Calculated properties

- SrYO in C2/m: r2SCAN+rVV10 minimum Y–O interatomic distance 2.22 Å, minimum Sr–Sr interatomic distance 3.97 Å
- LaPdCuZn in R3m, -2.4% isotropic strain within the (112̄0) plane: PET-OMat-S (machine-learned potential) strain energy 8.555 meV atom⁻¹, mean in-plane normal stress in the tension-positive convention -2.917 GPa
- WMoS₄ in P6̄m2, S antisite on the W site (S_W): r2SCAN+rVV10 with HSE06 band edges zero-phonon energy for hole capture at a centre of charge -1 0.92 eV, dFC (hole capture, initial charge state -1) 0.03 eV, peak photon energy emitted if hole capture by the -1 charge state is radiative 0.89 eV, full width at half maximum of the emission band at 300 K for hole capture at charge -1 0.09 eV
- TiNb2Te4Se2 in R3m: HSE06 calculated band gap 0.00 eV
- Na₈LiV₄Mn₃H₂₄ in Pm3̄m: r2SCAN+rVV10 enthalpy of formation -0.23 eV per atom
- Cu2SiSe3 in Cmc21: r2SCAN rms vibrational amplitude of Cu in the a direction at 298 K 0.131 Å, square root of the b-axis mean-square displacement of Cu at 298 K 0.130 Å, rms thermal displacement of Cu atoms parallel to c at 298 K 0.123 Å, rms vibrational amplitude of Si in the a direction at 298 K 0.090 Å, square root of the b-axis mean-square displacement of Si at 298 K 0.090 Å, rms thermal displacement of Si atoms parallel to c at 298 K 0.090 Å
- ZrSi₂/Si (100) interface, with segregated Te: r2SCAN with HSE06 band edges (remark: this method failed its lab check) barrier height ΦBn 0.30 eV, barrier height ΦBp 0.82 eV
- CrPt₂Cu in Pmmm: r2SCAN + SOC mL(Cr) with spins along the c direction 0.093 μ_B
- AgCu₂TaTe₂S₂ in P222: r2SCAN ε∞ (r2SCAN) 6.61
- LaY₃Ag₄O₄ in I4mm, -2% isotropic strain within the (100) plane: PBEsol cell volume per atom 17.9 A^3/atom
- Ca2Li2HfSe5 in C2/m: PBEsol cell volume per atom 21.9 A^3/atom
- Ba₅Bi₂O₁₀ in Cc: r2SCAN dE_g/dP 24.4 meV/GPa, calculated derivative of the band gap with respect to ln V -1.35 eV, calculated dE_g^dir/d ln V -1.71 eV, modulus of hydrostatic compression 55.3 GPa
- GdNiBi in F-43m: r2SCAN one-dimensional rms displacement of Gd atoms at 0 K 0.033 Å, one-dimensional rms displacement of Ni atoms at 0 K 0.046 Å, one-dimensional rms displacement of Bi atoms at 0 K 0.031 Å
- BaSi₂O₅ (100) [Pnma] deposited on Na₃Sb (0001) [P6₃/mmc]: r2SCAN+rVV10 ideal work of separation 0.678 J/m^2, minimum interfacial distance 2.23 Å, interface dipole -1.14 eV
- Ca3CoIrO6 in C2/c: r2SCAN+U rms vibrational amplitude of Ca in the a direction at 298 K 0.083 Å, square root of the b-axis mean-square displacement of Ca at 298 K 0.081 Å, rms thermal displacement of Ca atoms parallel to c at 298 K 0.080 Å, rms vibrational amplitude of Co in the a direction at 298 K 0.103 Å, square root of the b-axis mean-square displacement of Co at 298 K 0.088 Å, rms thermal displacement of Co atoms parallel to c at 298 K 0.101 Å
- CuMg₂GaS₄ in I4̄2m, Li replacing Mg (Li_Mg), under the most favorable growth conditions for the defect: r2SCAN with HSE06 band edges (remark: further charges may be stable) defect formation energy ΔHD,q (q = 0, EF = EV) 0.75 eV, defect formation energy ΔHD,q (q = -1, EF = EV) 1.48 eV
- BaSeS in Cmcm: LDA effective mass of electrons 0.66 m0
- SbAsTeSe₂ in R3m, conduction electrons: r2SCAN + SOC (remark: The undoped crystal's own electrons and holes change the coefficient by 10 μV/K or more up to 10¹⁹ per cm³ at 600 K and up to 10¹⁹ at 900 K, and the second set's often at heavier doping and lower temperature too. Those values hang on the gap, and on giving electrons and holes the same relaxation time. r2SCAN usually makes a gap too narrow. HSE06 gives these bands a gap of 0.32 eV) maximum PF/τ at 300 K with a Seebeck coefficient of at least 100 μV/K in magnitude 1.7 ×10¹⁰ W/(m K² s)
- Ca₂Co₄Ga₅Ge in Cm, middle dopant–dopant configuration: LDA (remark: doubtful: it includes the strain energy of another functional's geometry) binding energy Eb of the defect pair (negative for attraction) -0.151 eV
- RbYTe₂ (0001) in P6₃/mmc: r2SCAN surface formation energy 0.40 J/m^2
- Ba2Pt4AgGa3 in P-4m2: r2SCAN stiffness coefficient c11 128 GPa, stiffness coefficient c12 63.1 GPa, stiffness coefficient c13 85.9 GPa, stiffness coefficient c33 133 GPa, stiffness coefficient c44 24.1 GPa, stiffness coefficient c66 4.1 GPa
- Mn₃Po₂Te in Pmmn: r2SCAN+rVV10 density ρ 6.55 g cm⁻³, formation energy ΔEcp relative to the most competing phases 0 meV atom⁻¹, energy of cohesion 3.38 eV per atom
- CoNi7 in P-6m2, (0001) surface, ending in 4 Ni over CoNi3 and, on the other side, ending in CoNi3 over 4 Ni: r2SCAN mean specific surface energy 2.08 J/m^2, mean direction-averaged surface stress (tensile positive) 2.1 N/m
- Mg₂Rh₅B₄ in Fmmm: r2SCAN 4d orbital population per Rh atom (occupied states) 8.3, barycentre of the filled part of the Rh 4d band referenced to the Fermi energy -3.28 eV, 2p orbital population per B atom (occupied states) 2.4, barycentre of the filled part of the B 2p band referenced to the Fermi energy -4.16 eV